crystal & space group & theory & remark & net magnetic moment μ [μ_B/atom] \\
\hline
LiBi(CO₃)₂ & P2₁/m, No. 11 & DFT (r2SCAN) & - & 0.00 \\
PtCr₂O₈ & C2/m, No. 12 & r2SCAN+rVV10 & - & 0.00 \\
BaTb2O4 & Pnma & DFT (r2SCAN) & 4f moments left out & 0.00 \\
BaNi₂O₂ & I4₁/amd, No. 141 & DFT (r2SCAN) & - & 0.40 \\
LiAl₃P₂S₂ & P-4m2, No. 115 & DFT (r2SCAN) & - & 0.00 \\
NH₄H₂PO₂ & Cmme, No. 67 & DFT (PBE) & - & 0.00 \\
Y₂PdCu & Fm-3m, No. 225 & DFT (PBE) & - & 0.00 \\
KMnCrCl₆ & P312, No. 149 & DFT (PBE) & - & 0.22 \\
Rb₂FeO₃ & C2/m, No. 12 & r2SCAN+U & - & 0.00 \\
ordered Ba₀.₅Ca₀.₅Al₂O₄ & Imm2, No. 44 & hybrid DFT (HSE06) & - & 0.00 \\
TaB₂Se₄ & P3m1, No. 156 & DFT (r2SCAN) & the magnetic order is undecided & 0.10 \\
K₆TlP₃ & P1, No. 1 & r2SCAN+rVV10 & - & 0.00 \\
Tl₂PtBr₄ & I4/m, No. 87 & rev-vdW-DF2 & - & 0.00 \\
Na₂GeS₃ & Cmc2₁, No. 36 & DFT (r2SCAN) & - & 0.00 \\
lithium hexafluoroaurate & P-31c, No. 163 & DFT (r2SCAN) & - & 0.00 \\
SrCaZnBiAs & Cmc2₁, No. 36 & hybrid DFT (HSE06) & - & 0.00 \\
cobalt mercury selenocyanate & I-4, No. 82 & DFT (r2SCAN) & the magnetic order is undecided & 0.21 \\
Ru₃Sn & Pm-3n, No. 223 & DFT (r2SCAN) & - & 0.94 \\
lithium borohydride & P6₃mc, No. 186 & DFT (r2SCAN) & - & 0.00 \\
infinite-layer LaNiO₂ & - & DFT (r2SCAN) & - & 0.00 \\
LiMn₂As₂ & Immm, No. 71 & DFT (r2SCAN) & - & 0.00 \\
CrB-type HfAl & Cmcm, No. 63 & r2SCAN+rVV10 & - & 0.00 \\
Laves phase CsBi₂ & - & DFT (r2SCAN) & - & 0.00 \\
Cs₂NaGaF₆ & R-3m, No. 166 & r2SCAN+rVV10 & - & 0.00 \\